Computed values

the (10-10) CaCu₂Si surface [R-3m] (d_slab = 5.9 Å) was studied in DFT (r2SCAN), where its electron work function equals 3.76 eV.
Within r2SCAN+D3(BJ), the (100) CdBiS₂Cl surface [C2/m] (d_slab = 12.7 Å) is found to have an E_vac − E_CBM of 4.10 eV.
Sr₂CaPtO₆ [P2₁/c] was studied in hybrid DFT (HSE06), where its largest absolute integrated magnetization in any Pt atomic sphere equals 0.70 μ_B and its largest absolute integrated magnetization in any O atomic sphere equals 0.18 μ_B.
Within DFT (r2SCAN), ThIr₃B₂ [P6/mmm] is found to have a real part of the dielectric function at 633 nm of 5.9 and an imaginary part of the dielectric function at 633 nm of 16.
Ba₂NiUO₆ [Fm-3m] (for T = 600 K) was studied in r2SCAN+U, where its median MFP of heat-carrying phonons equals 3.8 nm, its median heat-carrier speed equals 2.6 km/s and its median lifetime of heat-carrying phonons equals 2.0 ps.
Within HSE06 + SOC, MgHg2Se3 [Imm2] is found to have an intrinsic carrier concentration at 600 K of 2.3e+15 per cm³ and an intrinsic carrier concentration at 900 K of 8.5e+16 per cm³.
Within r2SCAN + SOC, holes in magnesium dimolybdate (MgMo₂O₇) [P2₁/c] (remark: The holes are so heavy that they may hop rather than move in bands, which the calculation assumes) is found to have a S at carrier concentration 1e+18 cm⁻³ and T = 600 K of 836 μV/K, a S at carrier concentration 1e+19 cm⁻³ and T = 600 K of 638 μV/K, a S at carrier concentration 1e+20 cm⁻³ and T = 600 K of 440 μV/K and a S at carrier concentration 1e+21 cm⁻³ and T = 600 K of 241 μV/K.
Li₄Ra₃P₄ [Immm] was studied in r2SCAN shifted to the HSE06 gap, where its computed absorption onset energy minus bandgap equals 0.79 eV, its E_onset (direct absorption, α = 10/μm) equals 2.84 eV, its linear absorption coefficient (direct transitions, 589 nm) equals 4.7 per μm and its photovoltaic efficiency limit of a 0.5 μm film from direct optical transitions equals 16.8 %.
CdI2-type cobalt(II) iodide was studied in GW (G0W0 from r2SCAN), where its computed minimum direct band gap equals 2.20 eV, its computed band gap in the presence of spin-orbit coupling equals 2.20 eV, its QP renormalization factor Z_VBM equals 0.65 and its quasiparticle weight at the conduction band minimum equals 0.60.
Within DFT (r2SCAN), Mg₁₉C₂N₈TeS₂ [P6₃/mmc] is found to have a formation energy of -0.81 eV/atom.
Ca₂MgAl₂Se₆ [P1] was studied in PET-OMat-S (machine-learned potential), where its Debye temperature ΘD from the average sound velocity equals 197.8 K.
Within DFT (r2SCAN), AgZnCr₄Se₈ [F-43m] (for T = 300 K) is found to have a frequency below which phonons contribute 50% of κL in 100 nm grains of 48 cm-1 and a frequency below which phonons contribute 90% of κL in 100 nm grains of 129 cm-1.
Within DFT (r2SCAN), Sr₂PdPt₃Sb₄ [P-4m2] is found to have an EFG Vzz (Sr) of 0.99 ×10²¹ V/m², a ηQ(Sr) of 0.58, a magnitude of e²qQ/h at the Sr site of 7.29 MHz, a highest ν_NQR(Sr) of 1.18 MHz, an EFG Vzz (Pd) of -0.15 ×10²¹ V/m² and a ηQ(Pd) of 0.00.
Within N12, Hf3Si2 [P4/mbm] is found to have a N(E) within ~0.2 eV of EF of 0.676 states/eV per atom.
Within DD-RSH-CAM, layered hexagonal MgMoN₂ is found to have a computed minimum vertical band gap of 2.499 eV and a median ħω of optical transitions of 6.003 eV.
The (001) surface plane of lithium manganese phosphate (LiMnPO₄) [Cmcm] (top layer half a plane of Mn, then O) was studied in r2SCAN+U, where its sphere-integrated magnetisation of the outermost manganese atoms equals 4.01 μ_B.
melt-quenched amorphous Al₀.₆Zr₀.₄O₁.₇ was studied in r2SCAN+rVV10 (remark: a learned potential made the glass), where its harmonic specific heat at 500 K equals 0.724 J/(g K) and its harmonic specific heat at 600 K equals 0.757 J/(g K).
Hf₃Pd₄As₄ [Pm] was studied in HSE06 + SOC, where its undoped conductivity σ divided by scattering time τ at 300 K equals 21 ×10¹⁸ per Ω m s, its undoped conductivity σ divided by scattering time τ at 600 K equals 23 ×10¹⁸ per Ω m s and its undoped conductivity σ divided by scattering time τ at 900 K equals 25 ×10¹⁸ per Ω m s.
Y₂Nb₃Si₄ [P2₁/c] was studied in DFT (r2SCAN), where its absorption cross section per particle volume (C_abs/V) for a small sphere immersed in water, 400 to 700 nm equals 13 μm²/μm³ and its absorption cross section per particle volume (C_abs/V) for a small sphere immersed in water, 700 to 1350 nm equals 5.2 μm²/μm³.
C₈H₃₂B₆CrO₂ [P2₁/c] was studied in optB88-vdW (remark: not the ground state; doubtful: the run may have ended in a false, metastable or unconverged electronic or spin state), where its magnetic moment equals 0.04 μB/atom.
The 151Eu Mössbauer spectrum of EuMn₂Sb₂ [P-3m1] was studied in r2SCAN+rVV10, where its Eu isomer shift relative to EuF₃ equals -11.0 mm/s, its quadrupolar coupling constant at the Eu nucleus equals -0.64 mm/s, its EFG Vzz (Eu) equals -0.51 ×10²¹ V/m² and its ηQ(Eu) equals 0.00.
Within r2SCAN+U+rVV10, TlAgCoBr₄ [I-4] is found to have an energy above hull (E_hull) of 81 meV atom⁻¹, a calculated density of 5.12 g cm⁻³ and a formation energy E_f calculated with spin–orbit coupling (SOC) of -0.584 eV/atom.
Within DFT (r2SCAN), SrAlGe [P6₃/mmc] is found to have a g(EF) of 0.44 per eV per atom.
Within DFT-PBEsol, TaAgCu₂ [Fm-3m] is found to have a lowest Γ-point phonon frequency excluding acoustic modes (imaginary reported as negative) of 144.4 cm-1, a λe-ph of 0.399 and an electron mean free path at 300 K of 6.256 nm.
A Cd-for-Ga substitution (Cd(Ga)) (next to 3 As and 1 Te) in Ga₅As₃Te₃ [Pmm2] (site fraction 1/15) was studied in vdW-DF2, where its N(E) within ~0.4 eV of EF equals 0.131 states/eV per atom.
Y5Sn3 [P63/mcm] was studied in DFT (r2SCAN) (remark: metallic, and in good metals electrons carry most of the heat), where its ratio of bulk modulus to shear modulus equals 1.36, its compressional wave velocity equals 4.73 km/s, its transverse speed of sound equals 2.88 km/s, its average speed of sound equals 3.18 km/s, its Debye characteristic temperature equals 310 K and its minimal lattice thermal conductivity (k_min) equals 0.62 W/(m K).
VRhPtZn [P4mm] was studied in DFT (r2SCAN), where its elastic stiffness constant C11 equals 382 GPa, its elastic stiffness constant C12 equals 90.0 GPa, its elastic stiffness constant C13 equals 164 GPa, its elastic stiffness constant C33 equals 289 GPa, its elastic stiffness constant C44 equals 116 GPa and its elastic stiffness constant C66 equals 73.1 GPa.
Within hybrid DFT (HSE06), Ni₂CuAl [I4/mmm] (biaxial ε∥ = -0.5%, (001) plane) is found to have a lowest Γ-point phonon frequency excluding acoustic modes (imaginary reported as negative) of 196.7 cm-1.
Within DFT (r2SCAN), D024 ZrPd₃ is found to have an upper limit of the phonon spectrum of 212 cm-1, an average phonon frequency of 146 cm-1, a Debye temperature from the mean phonon frequency of 279 K, a largest phonon DOS gap of 0 cm-1, a vibrational energy at 0 K of 27.1 meV atom⁻¹ and a specific heat at constant volume at 298 K of 0.233 J/(g K).
K₂Mg₃GeP₄ [C222] was studied in EV93, where its relative permittivity εr (electronic contribution, averaged over directions) equals 5.856 and its static refractive index n(0) averaged over directions equals 2.420.
Within DFT (r2SCAN), TiFe₄Si₂ [P4₂/mnm] is found to have a g(EF) of 0.60 per eV per atom.
Y₂CuInSe₄ [Cmcm] was studied in hybrid DFT (HSE06), where its computed minimum direct band gap equals 1.52 eV and its computed band gap in the presence of spin-orbit coupling equals 1.05 eV.